## PbAuNaSe2 (P-1), neutral Se self-interstitial (Se_i), 30-atom cell, from the pure elements
DFT-HSE06 results
remark: doubtful: it includes the strain energy of another functional's geometry
defect formation energy: 1.06 eV